Simulation summary

[DFT (r2SCAN)] ordered RhIn0.2Ga0.8 in No. 123: bulk modulus K = 198 GPa